hexagonal La2 Sr1 Zn6 (P6/mmm)
functional: r2SCAN
volume of the unit cell: 209.8 Å³
number of formula units Z: 1

tetragonal La1 P2 Y1 (P4/mmm)
functional: PET-OMAD-S (machine-learned potential)
volume of the unit cell (Z = 1): 98.21 Å³
volume per atom: 24.55 Å³